First-principles data

Al2InScAs4 (P3m1, trigonal) by PET-OMAD-S (machine-learned potential) → cell volume (Z = 2) 405.6 Å³